Crystal; Space group; Functional; Result
BaNi₂SiO₆; P1̄; r2SCAN+U; "volume of the conventional unit cell (Z = 4) 521.2 Å³; volume per atom 13.03 Å³"
sodium protactinium oxide NaPa₃O₈; C2/m; r2SCAN+rVV10; "cell volume 312.0 Å³; number of formula units Z 2"
ordered FeSe₁.₅S₀.₅; Pm; DFT (PBEsol); volume of the unit cell (6 atoms) 91.21 Å³
titanium tungsten tantalum silicide TiW₂TaSi₄; Pmm2; DFT (PBE); "conventional cell volume 122.0 Å³; number of atoms in the cell 8; volume per atom 15.25 Å³"
columbite calcium metaniobate; -; DFT (PBE); "unit-cell volume (36 atoms) 468.0 Å³; volume per atom 13.00 Å³"
Cd-Ag-Au compound Cd₂AgAu₅; I4/mmm; DFT (PBEsol); "volume of the unit cell 279.2 Å³; number of atoms in the cell 16"
Sr-Ag-Ga compound Sr₂Ag₂Ga; C2/c; r2SCAN meta-GGA; "unit cell volume 530.7 Å³; number of formula units Z 4"
Co2Rh3Al3; P4/mmm; PET-OMat-S (machine-learned potential); "unit cell volume 104.1 Å³; number of atoms in the cell 8"
Y-Ni compound YNi₁₂; I4/mmm; r2SCAN meta-GGA; "unit-cell volume 307.6 Å³; number of formula units Z 2"
ZrTe₂Cl₂; C2/m; rVV10; "unit-cell volume 570.9 Å³; number of formula units Z 4"
nickel cobalt oxide Ni₄CoO₈; C2/m; r2SCAN+U; "conventional cell volume (Z = 2) 259.2 Å³; volume per atom 9.970 Å³"
orthorhombic LGSe; -; r2SCAN meta-GGA; "volume of the conventional unit cell 375.0 Å³; number of atoms in the cell 16"
AuCuPdSn; Ama2; DFT (PBEsol); "cell volume V (16 atoms) 256.1 Å³; volume per atom 16.01 Å³"
sodium iron oxide Na₂FeO₃; P1̄; r2SCAN+U; "volume of the conventional unit cell 129.6 Å³; number of formula units Z 2"
bismuth ruthenium oxide BiRuO₅; P1; r2SCAN+rVV10; "conventional cell volume 220.5 Å³; number of atoms in the cell 14"
Sc₃B₅N₈; P3m1; PBE+D3(BJ); volume of the unit cell (16 atoms) 159.7 Å³
calcium gold gallium germanide CaAu₂GaGe; I4mm; r2SCAN+D3(BJ); "unit cell volume 199.7 Å³; number of formula units Z 2"
V-Ga compound VGa₄; Im3̄m; r2SCAN meta-GGA; "cell volume 189.9 Å³; number of atoms in the cell 10"
hafnium tin oxide Hf₃SnO₈; Immm; MACE-MPA-0 (machine-learned potential); "volume of the unit cell 305.7 Å³; number of formula units Z 2; volume per atom 12.74 Å³"
PdFe2; P63/mmc; SevenNet-l3i5 (machine-learned potential); "conventional cell volume (6 atoms) 81.64 Å³; volume per atom 13.61 Å³"
RuIr; C2/m; PET-OMat-S (machine-learned potential); "cell volume V 113.1 Å³; number of formula units Z 4; volume per atom 14.13 Å³"
strontium calcium scandium oxide SrCaSc₂O₅; P2₁2₁2₁; r2SCAN meta-GGA; "cell volume V 513.0 Å³; number of atoms in the cell 36; volume per atom 14.25 Å³"
potassium bismuth hafnium oxide KBiHf₂O₆; C2/m; DFT (PBE); "cell volume V 372.0 Å³; number of atoms in the cell 20; volume per atom 18.60 Å³"
2H-tin(IV) sulfide; P3̄m1; DFT-LDA; "conventional cell volume 65.25 Å³; number of atoms in the cell 3"
rhombohedral aluminium carbide; -; DFT (PBEsol); "unit cell volume (hexagonal axes) 241.0 Å³; number of atoms in the cell 21"
calcium vanadium oxide Ca₅VO₆; C2/m; r2SCAN+U; "conventional cell volume 313.2 Å³; number of atoms in the cell 24"
Li2TiO3; C2/c; DFT (PBEsol); "unit cell volume 204.8 Å³; number of formula units Z 4; volume per atom 8.533 Å³"
ruthenium indium boride Ru₃In₂B₂; Cmmm; HSE06 hybrid DFT; "cell volume 181.7 Å³; number of atoms in the cell 14"
SnSi₃CGe₃; Cm; DFT (PBEsol); "unit cell volume 308.5 Å³; number of formula units Z 2"
NiB₂SiO₆; R3̄; r2SCAN meta-GGA; "unit-cell volume (hexagonal axes) 241.3 Å³; number of atoms in the cell 30"
Co-Ga compound CoGa₂; P4/mmm; r2SCAN meta-GGA; "cell volume 43.83 Å³; number of formula units Z 1; volume per atom 14.61 Å³"
Pd-Cu-Sn compound PdCu₂Sn₂; I4/mmm; r2SCAN+rVV10; "conventional cell volume (Z = 2) 172.3 Å³; volume per atom 17.23 Å³"